kotulskite (PdTe) (P6₃/mmc), (11-20) surface plane, film 10.4 angstroms in thickness
functional: DFT (r2SCAN)
work function: 4.7 eV

SrCuAsF(101) surface (P4/nmm), film 11.0 angstroms in thickness
functional: MS1
work function: 2.7 eV